Calculated properties

Crystal, Space group, Case, Functional, Result, experimental value
monoclinic ThOF2 (thorium oxyfluoride), "P21/m, no. 11", element: Th, "PBEsol, harmonic", upper bound over lower bound of the lowest phononic bandgap from DFT-PBEsol (taken as 1 without a gap) 1; ZPE (PBEsol) 50.2 meV/atom; vibrational contribution to the entropy at T = 298 K from DFT-PBEsol 97.6 J/(mol K); PBEsol harmonic phonon heat capacity CV at 298 K 84.8 J/(mol K); Th-projected mean phonon frequency from PBEsol 131 cm-1; one-dimensional root mean square displacement of thorium atoms at 298 K (PBEsol) 0.076 Å, -
Ac3NS3, R3c, -, "PBEsol, harmonic", upper bound over lower bound of the lowest phononic bandgap from DFT-PBEsol (taken as 1 without a gap) 1.06; ZPE (PBEsol) 33.8 meV/atom; vibrational contribution to the entropy at T = 298 K from DFT-PBEsol 243.6 J/(mol K); PBEsol harmonic phonon heat capacity CV at 298 K 160.3 J/(mol K), -
RbNbBrCl5, P1, element: Rb, "PBEsol, harmonic", upper bound over lower bound of the lowest phononic bandgap from DFT-PBEsol (taken as 1 without a gap) 1.48; ZPE (PBEsol) 26.2 meV/atom; vibrational contribution to the entropy at T = 298 K from DFT-PBEsol 353.6 J/(mol K); PBEsol harmonic phonon heat capacity CV at 298 K 188.0 J/(mol K); Rb-projected mean phonon frequency from PBEsol 41 cm-1, -
tetragonal NaP3Ru3, "I4/mmm, no. 139", element: Ru, "PBEsol, harmonic", upper bound over lower bound of the lowest phononic bandgap from DFT-PBEsol (taken as 1 without a gap) 1.23; ZPE (PBEsol) 48.7 meV/atom; vibrational contribution to the entropy at T = 298 K from DFT-PBEsol 166.6 J/(mol K); PBEsol harmonic phonon heat capacity CV at 298 K 150.5 J/(mol K); Ru-projected mean phonon frequency from PBEsol 203 cm-1; one-dimensional root mean square displacement of ruthenium atoms at 298 K (PBEsol) 0.065 Å, -
orthorhombic LaNi2Rh2Si, "Cmmm, no. 65", -, "PBEsol, harmonic", upper bound over lower bound of the lowest phononic bandgap from DFT-PBEsol (taken as 1 without a gap) 1.17; ZPE (PBEsol) 32.9 meV/atom; vibrational contribution to the entropy at T = 298 K from DFT-PBEsol 197.4 J/(mol K), -
hexagonal BiNbS2, "P63/mmc, no. 194", at: M, "PBEsol, harmonic", upper bound over lower bound of the lowest phononic bandgap from DFT-PBEsol (taken as 1 without a gap) 1.29; ZPE (PBEsol) 40.4 meV/atom; vibrational contribution to the entropy at T = 298 K from DFT-PBEsol 126.0 J/(mol K); frequency of the softest M-point phonon calculated with PBEsol (negative if unstable) 37 cm-1, -
hexagonal BaCu4Li5, "P6mm, no. 183", element: Ba, "PBEsol, harmonic", upper bound over lower bound of the lowest phononic bandgap from DFT-PBEsol (taken as 1 without a gap) 1; ZPE (PBEsol) 37.8 meV/atom; vibrational contribution to the entropy at T = 298 K from DFT-PBEsol 317 J/(mol K); PBEsol harmonic phonon heat capacity CV at 298 K 226 J/(mol K); Ba-projected mean phonon frequency from PBEsol 50 cm-1; one-dimensional root mean square displacement of barium atoms at 298 K (PBEsol) 0.165 Å, -
trigonal Ni2V2O7 (nickel pyrovanadate), "P-31m, no. 162", -, "PBEsol, harmonic", upper bound over lower bound of the lowest phononic bandgap from DFT-PBEsol (taken as 1 without a gap) 1.04; ZPE (PBEsol) 72.6 meV/atom; vibrational contribution to the entropy at T = 298 K from DFT-PBEsol 192 J/(mol K); PBEsol harmonic phonon heat capacity CV at 298 K 202 J/(mol K), -
LiCa2Pd2, Immm, -, "PBEsol, harmonic", upper bound over lower bound of the lowest phononic bandgap from DFT-PBEsol (taken as 1 without a gap) 1.26; ZPE (PBEsol) 31.0 meV/atom; vibrational contribution to the entropy at T = 298 K from DFT-PBEsol 177.0 J/(mol K); PBEsol harmonic phonon heat capacity CV at 298 K 116.5 J/(mol K), -
cubic CuRu2Sb, "Fm-3m, no. 225", element: Sb, "PBEsol, harmonic", upper bound over lower bound of the lowest phononic bandgap from DFT-PBEsol (taken as 1 without a gap) 1; ZPE (PBEsol) 29.7 meV/atom; vibrational contribution to the entropy at T = 298 K from DFT-PBEsol 135.2 J/(mol K); PBEsol harmonic phonon heat capacity CV at 298 K 94.4 J/(mol K); Sb-projected mean phonon frequency from PBEsol 166 cm-1; one-dimensional root mean square displacement of antimony atoms at 298 K (PBEsol) 0.064 Å, -
delafossite copper aluminum oxide (CuAlO2), "R-3m, no. 166", -, "PBEsol, harmonic", upper bound over lower bound of the lowest phononic bandgap from DFT-PBEsol (taken as 1 without a gap) 1; ZPE (PBEsol) 76.3 meV/atom; vibrational contribution to the entropy at T = 298 K from DFT-PBEsol 66.4 J/(mol K); PBEsol harmonic phonon heat capacity CV at 298 K 70.8 J/(mol K), standard entropy 16 cal/(mol K) (298 K)
tetragonal LiO4SiSm, "I-4, no. 82", -, "PBEsol, harmonic", upper bound over lower bound of the lowest phononic bandgap from DFT-PBEsol (taken as 1 without a gap) 1.08; ZPE (PBEsol) 81.9 meV/atom; vibrational contribution to the entropy at T = 298 K from DFT-PBEsol 115.5 J/(mol K), -
cubic BiHgNa, "F-43m, no. 216", -, "PBEsol, harmonic", upper bound over lower bound of the lowest phononic bandgap from DFT-PBEsol (taken as 1 without a gap) 1.63; ZPE (PBEsol) 17.2 meV/atom; vibrational contribution to the entropy at T = 298 K from DFT-PBEsol 147.6 J/(mol K); PBEsol harmonic phonon heat capacity CV at 298 K 73.2 J/(mol K), -
tetragonal LaLiSe2, "I41/amd, no. 141", element: Li, "PBEsol, harmonic", upper bound over lower bound of the lowest phononic bandgap from DFT-PBEsol (taken as 1 without a gap) 1; ZPE (PBEsol) 22.3 meV/atom; vibrational contribution to the entropy at T = 298 K from DFT-PBEsol 167.2 J/(mol K); PBEsol harmonic phonon heat capacity CV at 298 K 96.4 J/(mol K); Li-projected mean phonon frequency from PBEsol 144 cm-1; one-dimensional root mean square displacement of lithium atoms at 298 K (PBEsol) 0.260 Å, -
orthorhombic CaZn, "Cmcm, no. 63", -, "PBEsol, harmonic", upper bound over lower bound of the lowest phononic bandgap from DFT-PBEsol (taken as 1 without a gap) 1; ZPE (PBEsol) 22.7 meV/atom; vibrational contribution to the entropy at T = 298 K from DFT-PBEsol 80.2 J/(mol K); PBEsol harmonic phonon heat capacity CV at 298 K 48.4 J/(mol K), "standard entropy 66.6 J/(mol K) (δ, 298 K)"
CaPtAs, P63/mmc, -, "PBEsol, harmonic", upper bound over lower bound of the lowest phononic bandgap from DFT-PBEsol (taken as 1 without a gap) 1.19; ZPE (PBEsol) 24.8 meV/atom; vibrational contribution to the entropy at T = 298 K from DFT-PBEsol 120.6 J/(mol K); PBEsol harmonic phonon heat capacity CV at 298 K 71.7 J/(mol K), -